| Formula | Space group | Functional | Unit cell volume [Å³] | Number of atoms in the cell |
|---|---|---|---|---|
| Mg2CdZnSe4 | I-42m | rev-vdW-DF2 | 419.1 | 16 |